Crystal	Symmetry	Method	Electron effective mass [electron masses]
monoclinic SrLu2F8	C2/m	TASK	1.38
monoclinic C16H14INO	P21	r2SCAN+rVV10	4.40
monoclinic Ca2Bi10O17	Cm	r2SCAN+rVV10	0.80
orthorhombic CaSn2Te3	Immm	r2SCAN+rVV10	0.14
Ga2AlAsTe3	Cm	DFT-r2SCAN	0.17
rhombohedral CsTlIBr	R3m	r2SCAN+rVV10	0.40
trigonal Pb3STe2	P3m1	DFT-PBEsol	0.33
C30H22N2O2S4	P-1	r2SCAN+rVV10	21.00
orthorhombic strontium zirconate	Pnma	DFT-r2SCAN	0.81
orthorhombic Rb2Se3	Cmc21	r2SCAN+rVV10	0.50